DFT results

compound, space group, theory, remark, result
CaGaBSnO6, R3, WC, doubtful: this method may have relaxed the cell to another structure than the given one, "unit cell volume (hexagonal axes, Z = 3) 364.1 Å³"
double perovskite FeCoSr2O6, Fm-3m, r2SCAN+U, -, unit cell volume (40 atoms) 451.6 Å³; volume per atom 11.29 Å³
MgPtNiIn, F-43m, r2SCAN meta-GGA, -, cell volume V 250.2 Å³; number of formula units Z 4
CuYS2, P2_1/c, r2SCAN+D4, -, unit-cell volume (16 atoms) 293.8 Å³
Co2Y2SiGe, Imma, HSE12s, -, unit cell volume 426.1 Å³; number of formula units Z 4
PbCa2SrTeSe3, Pm, PET-OMAD-S (machine-learned potential), -, conventional cell volume (Z = 1) 230.0 Å³; volume per atom 28.76 Å³
Ga3Mg2, P4/mbm, r2SCAN meta-GGA, -, unit cell volume 189.5 Å³; number of formula units Z 2; volume per atom 18.95 Å³
TcZnO3F3, Pmn2_1, r2SCAN+rVV10, -, unit cell volume 228.3 Å³; number of atoms in the cell 16
TiZrHf2N4, C2/m, DFT (PBEsol), -, unit-cell volume (16 atoms) 176.3 Å³
Zr4GeTe5, R-3m, r2SCAN+rVV10, -, "unit cell volume (hexagonal axes, Z = 3) 816.9 Å³; volume per atom 27.23 Å³"
AuCs2AsI6, P4/mmm, DFT (PBEsol), -, volume of the unit cell (10 atoms) 382.6 Å³
LBO (lithium triborate), Pna2_1, revPBE, it relaxed far from the starting structure, volume of the conventional unit cell 360.7 Å³; number of formula units Z 4
Fr2YCuBr6, Fm-3m, r2SCAN+rVV10, -, unit-cell volume 1304 Å³; number of atoms in the cell 40
kesterite-type ZnCu2GeTe4, -, r2SCAN+rVV10, -, volume of the unit cell (16 atoms) 428.0 Å³; volume per atom 26.75 Å³
Ga4In3Sb4As3, R3m, MACE-MPA-0 (machine-learned potential), -, unit cell volume (hexagonal axes) 1254 Å³; number of atoms in the cell 42; volume per atom 29.87 Å³
Co4NbTa, R-3m, MACE-MPA-0 (machine-learned potential), -, unit-cell volume (hexagonal axes) 459.6 Å³; number of formula units Z 6
AuBa2, Fm-3m, OFR2, -, volume of the conventional unit cell (12 atoms) 476.0 Å³; volume per atom 39.67 Å³
ZrHf2O, Pnna, DFT (PBEsol), -, volume of the unit cell 272.8 Å³; number of atoms in the cell 16; volume per atom 17.05 Å³
LiC2S2, C2/m, r2SCAN meta-GGA, -, cell volume (Z = 4) 372.4 Å³
CoZnTe3O8, C2, r2SCAN+U, -, unit cell volume (52 atoms) 766.0 Å³; volume per atom 14.73 Å³
As2InSe4Cl, C2/m, PET-OMat-S (machine-learned potential), -, volume of the unit cell 417.3 Å³; number of formula units Z 2
H6NiO3F3, R3m, DFT (PBEsol), doubtful, unit-cell volume (hexagonal axes) 317.0 Å³; number of atoms in the cell 39
InGa4N5, I-4m2, r2SCAN meta-GGA, -, volume of the conventional unit cell 244.3 Å³; number of formula units Z 2; volume per atom 12.22 Å³
LaSr5O6, C2/m, r2SCAN meta-GGA, -, unit cell volume 410.6 Å³; number of atoms in the cell 24
CdMgTe2, P-4m2, PET-MAD-S 1.6 (machine-learned potential), -, unit-cell volume (4 atoms) 137.6 Å³
potassium fluoride, Fm-3m, r2SCAN+U+rVV10, -, cell volume V (8 atoms) 147.2 Å³; volume per atom 18.40 Å³
4H-SrMnO3, P63/mmc, r2SCAN+U, -, volume of the unit cell (Z = 4) 233.4 Å³
In3GaSe4, Cm, HSE06+D3, -, unit cell volume 458.6 Å³; number of formula units Z 2
Rh2NiO6, P-31m, r2SCAN+U, -, unit cell volume 93.06 Å³; number of atoms in the cell 9; volume per atom 10.34 Å³
LiAgPb2Cl6, R3, DFT (PBEsol), -, unit cell volume (hexagonal axes) 765.7 Å³; number of formula units Z 3
MnInO4F2, Cmme, r2SCAN+rVV10, -, unit cell volume (32 atoms) 661.8 Å³
Sn2SrCs2Se4, C2/m, DFT (PBEsol), -, cell volume V (Z = 2) 609.9 Å³